filled skutterudite EuOs4Sb12 by r2SCAN+D3 → unit cell volume 810.6 Å³, number of formula units Z 2, volume per atom 23.84 Å³